compound & symmetry & system & theory & remark & result \\
\hline
Ni0.75Co2.25B & Pnma, #62 & statistically disordered mixed crystal & r2SCAN meta-GGA & - & mixing energy 15.5 meV/atom; interaction parameter 0.111 eV per shared site; net spin moment 0.88 μB/atom; density 8.39 g/cm³; volume above Vegard's law 0.6 % \\
Sc3InN0.75C0.25 & Pm-3m, #221 & statistically disordered mixed crystal & r2SCAN meta-GGA & - & mixing energy -4.6 meV/atom; interaction parameter -0.122 eV per shared site; density 4.87 g/cm³; volume above Vegard's law -0.1 % \\
(Y0.125Gd0.875)2O3 & Ia-3, #206 & statistically disordered mixed crystal & r2SCAN meta-GGA & - & mixing energy 0.5 meV/atom; interaction parameter 0.011 eV per shared site; net spin moment 0.00 μB/atom; density 7.33 g/cm³; volume above Vegard's law 0.0 % \\
Nb0.75V2.25B2 & P4/mbm, #127 & statistically disordered mixed crystal & r2SCAN meta-GGA & - & mixing energy 61.5 meV/atom; interaction parameter 0.547 eV per shared site; density 6.48 g/cm³; volume above Vegard's law 1.0 % \\
CuAl0.25Ga0.75Se2 & I-42d & random alloy & r2SCAN meta-GGA & - & mixing energy 0.5 meV/atom; interaction parameter 0.012 eV per shared site; density 5.35 g/cm³; volume above Vegard's law 0.0 % \\
Sr2V0.5Cr0.5O4 & I4/mmm & random alloy & r2SCAN+U & - & mixing energy -39.8 meV/atom; interaction parameter -1.115 eV per shared site; net spin moment 0.00 μB/atom; density 5.25 g/cm³; volume above Vegard's law -0.4 % \\
Al0.75Mo0.25N & P63mc, #186 & statistically disordered mixed crystal & r2SCAN meta-GGA & - & mixing energy 168.0 meV/atom; interaction parameter 1.792 eV per shared site; net spin moment 0.03 μB/atom; density 4.35 g/cm³; volume above Vegard's law 3.1 % \\
Zn0.943Pb0.057Te & F-43m, #216 & statistically disordered mixed crystal & r2SCAN+rVV10 & - & mixing energy 19.0 meV/atom; interaction parameter 0.704 eV per shared site; density 5.78 g/cm³; volume above Vegard's law -0.5 % \\
(Sc0.125Gd0.875)2O3 & Ia-3, #206 & statistically disordered mixed crystal & r2SCAN meta-GGA & - & mixing energy 18.1 meV/atom; interaction parameter 0.413 eV per shared site; net spin moment 0.00 μB/atom; density 7.29 g/cm³; volume above Vegard's law 0.0 % \\
Pb0.943Cd0.057Te & Fm-3m, #225 & statistically disordered mixed crystal & r2SCAN+rVV10 & - & mixing energy 2.9 meV/atom; interaction parameter 0.108 eV per shared site; density 8.09 g/cm³; volume above Vegard's law 0.0 % \\
Au(Al0.738Ga0.262)2 & Fm-3m, #225 & statistically disordered mixed crystal & r2SCAN meta-GGA & - & mixing energy 3.1 meV/atom; interaction parameter 0.024 eV per shared site; density 8.32 g/cm³; volume above Vegard's law -0.6 % \\
PdSeS (75% S) & P42/m, #84 & statistically disordered mixed crystal & r2SCAN meta-GGA & - & mixing energy 6.7 meV/atom; interaction parameter 0.071 eV per shared site; density 6.92 g/cm³; volume above Vegard's law 0.0 % \\
BN0.625P0.375 & P63/mmc, #194 & statistically disordered mixed crystal & r2SCAN+rVV10 & The cell didn't keep the structure that is given, since its atoms moved up to 1.5 Å from their sites, the atoms of one kind of site moved 0.48 Å together and it was strained by 20%, so its values are those of a distorted form & mixing energy 242.4 meV/atom; interaction parameter 2.069 eV per shared site; density 1.92 g/cm³; volume above Vegard's law 22.6 % \\
Sr2Cu0.75Pd0.25O3 & Immm & random alloy & r2SCAN meta-GGA & - & mixing energy -3.8 meV/atom; interaction parameter -0.121 eV per shared site; net spin moment 0.00 μB/atom; density 5.63 g/cm³; volume above Vegard's law 0.0 % \\
Zr3.75Ti1.25Si3 & P63/mcm, #193 & statistically disordered mixed crystal & r2SCAN meta-GGA & - & mixing energy 35.1 meV/atom; interaction parameter 0.299 eV per shared site; density 5.50 g/cm³; volume above Vegard's law 0.6 % \\
Cu2ZnSi0.75Ge0.25Te4 & I-42m, #121 & statistically disordered mixed crystal & r2SCAN+rVV10 & - & mixing energy 0.2 meV/atom; interaction parameter 0.011 eV per shared site; density 5.85 g/cm³; volume above Vegard's law 0.0 % \\